Task: estimate the r2SCAN+rVV10 result for Au$_{2}$SiTe$_{5}$W (R3m).
Answer: average volume per atom 28.4 Å³/atom

Q: What does r2SCAN give for Al$_{8}$Cu$_{4}$Hf (I4/mmm)?
A: The EFG tensor eigenvalue V$_{zz}$ for Hf is -4.44 ×10²¹ V/m², the η of the EFG at Hf is 0.00, the magnitude of e²qQ/h at the Hf site is 362 MHz, the highest NQR transition frequency for Hf is 77.5 MHz, the EFG tensor eigenvalue V$_{zz}$ for Cu is -2.00 ×10²¹ V/m² and the η of the EFG at Cu is 0.31.

Q: What does r2SCAN give for AuYZn$_{11}$ (C2/m)?
A: The maximum ρλ over the transport axes is 17.0 ×10⁻¹⁶ Ω m².

Task: estimate the LDA result for Pb3HgSnS5 (R3m) (remark: doubtful: it includes the strain energy of another functional's geometry).
Answer: formation energy from the elements -0.48 eV atom⁻¹

Q: What does r2SCAN+rVV10 give for As$_{4}$CdIn$_{4}$S (R3m)?
A: The elastic shear modulus is 26.1 GPa, the Young modulus is 68.3 GPa, the Poisson ratio (ν) is 0.31, the theoretical density is 5.44 g/cm^3, the K is 60.0 GPa and the A$_{U}$ is 0.81.

Q: What does r2SCAN give for MoTa$_{3}$W (C2/m)?
A: The ε$_{2}$ at 3 eV excluding the intraband (Drude) term is 19 and the ε$_{2}$ at 5 eV excluding the intraband (Drude) term is 18.

Q: What does r2SCAN give for colquiriite AlCaF$_{6}$Li (at 300 K)?
A: The lattice thermal conductivity κ$_{L}$ of an individual 100 nm crystallite along the a axis is 3.5 W/(m K), the b-axis lattice thermal conductivity of a single 100 nm grain is 3.5 W/(m K) and the intragranular κ$_{lat}$ along the c axis (grain size 100 nm) is 3.9 W/(m K).

Task: estimate the BLYP result for ZrSc2RhCu2Al3 (Amm2) (remark: doubtful: it includes the strain energy of another functional's geometry).
Answer: alloy formation enthalpy from the P$\bar{6}$2m parent compounds Zr$_{3}$RhCu$_{2}$Al$_{3}$ and Sc$_{3}$RhCu$_{2}$Al$_{3}$ 10.67 meV atom⁻¹

Task: estimate the r2SCAN result for CoIr$_{4}$V$_{4}$ (I4/mmm).
Answer: L* 85, colour parameter a* -1, b* (CIELAB color) 0.00 and C* value in CIELAB color space 1

Q: What does PET-OMat-S (machine-learned potential) give for S$_{4}$Te$_{3}$Y$_{4}$ (C2/m)?
A: The compression modulus is 48 GPa.

Q: What does r2SCAN give for LiOsO4 (P2/c)?
A: The absorption cross section per unit volume of a small sphere in water from 400 to 700 nm is 3.9 μm²/μm³ and the absorption cross section per unit volume of a small sphere in water from 700 to 1350 nm is 16 μm²/μm³.

Q: What does HSE06 give for Cu$_{3}$Hg$_{2}$Pt (P$\bar{3}$m1)?
A: The DOS near E$_{F}$ (about ±0.2 eV) is 0.246 states/eV per atom, the single-crystal elastic constant C11 is 193.1 GPa, the single-crystal elastic constant C12 is 114.1 GPa, the single-crystal elastic constant C13 is 79.94 GPa, the single-crystal elastic constant C33 is 207.2 GPa and the single-crystal elastic constant C44 is 20.99 GPa.

Task: estimate the HSE06 result for Na5PaO5 (C2/m).
Answer: theoretical direct band gap 4.07 eV, theoretical band gap including spin-orbit coupling 3.74 eV and theoretical minimum direct band gap with spin-orbit coupling 3.78 eV

Task: estimate the r2SCAN result for HfMn$_{2}$Pt$_{9}$ (P4/mmm).
Answer: average volume per atom 15.3 Å³/atom

Task: estimate the PBEsol result for Co3Al (Fm-3m).
Answer: current-weighted electron mean free path at 300 K 17 nm and current polarization (j$_{maj}$ − j$_{min}$)/(j$_{maj}$ + j$_{min}$) 87 %

Q: What does HSE12 give for the (1 0 0) facet of Co$_{2}$Ga$_{5}$Sr (Immm) (5.9 Å film)?
A: The theoretical VBM–CBM gap is 0.00 eV.

Task: estimate the G₀W₀@r2SCAN result for Tl2HgGeTe4 (I-42m).
Answer: G0W0-corrected r2SCAN minimum direct band gap 0.91 eV and minimum direct gap minus fundamental gap from G0W0 on top of r2SCAN 0.36 eV

Q: What does r2SCAN give for PtRhSr$_{2}$ (Amm2)?
A: The plasma energy ħω_p is 3.17 eV, the RMS Fermi velocity is 4.42 ×10⁵ m/s, the ρ$_{0}$ × λ is 23.2 ×10⁻¹⁶ Ω m², the ω$_{p}$,min is 2.23 eV, the ω$_{p}$,max is 4.08 eV and the ρλ product along the best axis is 13.0 ×10⁻¹⁶ Ω m².

Q: What does HSE06+SOC give for CB electrons in As$_{2}$YbZn$_{2}$ (P$\bar{3}$m1)?
A: The max. power factor/τ (T = 300 K) is 14 ×10¹⁰ W/(m K² s), the max. power factor/τ (T = 600 K) is 45 ×10¹⁰ W/(m K² s) and the max. power factor/τ (T = 900 K) is 83 ×10¹⁰ W/(m K² s).

Q: What does r2SCAN give for Fe$_{4}$Si$_{2}$Tm (Pnnm) (remark: 4f moments left out; the magnetic order is undecided)?
A: The magnetic moment is 1.29 μB per atom.

Q: What does r2SCAN give for ScZr2NiAu2Al3 (Amm2)?
A: The elastic stiffness C44 is 59.7 GPa, the elastic stiffness C55 is 95.5 GPa and the elastic stiffness C66 is 91.5 GPa.

Q: What does r2SCANh give for Nd2Pd2O5 (P42/m)?
A: The average volume per atom is 13.4 Å³/atom.

Q: What does r2SCAN give for CeCo4B4-type B$_{4}$HoRh$_{4}$?
A: The elastic shear modulus is 102 GPa, the Young modulus is 270 GPa, the Poisson ratio (ν) is 0.32, the theoretical density is 9.91 g/cm^3, the K is 246 GPa and the A$_{U}$ is 0.43.

Q: What does r2SCAN give for Mg$_{2}$OS (Pmmn) (at 6 GPa)?
A: The theoretical minimum direct band gap is 3.857 eV.

Q: What does r2SCAN give for As$_{3}$W$_{2}$ (C2/m)?
A: The elastic stiffness C46 is -9.0 GPa.

Q: What does r2SCAN give for NdZn$_{3}$ (Pnma)?
A: The superconducting gap with the 4f electrons treated as nonmagnetic is 0.38 meV, the pairing gap spread in the absence of 4f magnetic moments is 17 %, the London penetration depth λ$_{L}$ without 4f magnetic moments is 77 nm, the SC coherence length (4f electrons treated as nonmagnetic) is 130 nm, the γ (with electron-phonon mass enhancement) is 8.7 mJ/(K² mol of formula units) and the density of states at the Fermi level for both spins is 0.55 per eV per atom.

Task: estimate the r2SCAN with HSE06 band edges result for Ni2Si on Si(001), with segregated Pt (remark: this method failed its lab check).
Answer: n-type Schottky barrier 0.70 eV and p-type Schottky barrier 0.42 eV

Q: What does r2SCAN give for La$_{6}$O$_{12}$Zr (R$\bar{3}$)?
A: The normalized volume derivative of the magnetic moment, (V/M)(dM/dV) is 0.22 and the K is 132 GPa.

Q: What does r2SCAN give for N$_{2}$Zr$_{3}$ (R$\bar{3}$m)?
A: The formation energy from the elements is -1.59 eV atom⁻¹.

Task: estimate the r2SCAN+SOC result for electrons in Ge(SO3)2 (P21/c).
Answer: Seebeck coefficient S at T = 300 K and doping concentration 1e+18 cm⁻³ -438 μV K⁻¹, Seebeck coefficient S at T = 300 K and doping concentration 1e+19 cm⁻³ -244 μV K⁻¹ and Seebeck coefficient S at T = 300 K and doping concentration 1e+20 cm⁻³ -86 μV K⁻¹

Task: estimate the HISS result for GaKS$_{2}$ (I4/mcm).
Answer: theoretical minimum direct band gap 4.824 eV and directionally averaged hole effective mass (harmonic mean) 0.884 m0

Q: What does r2SCAN give for In$_{5}$Y (Cmmm) (remark: elastically unstable)?
A: The elastic stiffness C11 is 63.1 GPa, the elastic stiffness C12 is 52.5 GPa, the elastic stiffness C13 is 47.8 GPa, the elastic stiffness C22 is 61.0 GPa, the elastic stiffness C23 is 53.1 GPa and the elastic stiffness C33 is 59.4 GPa.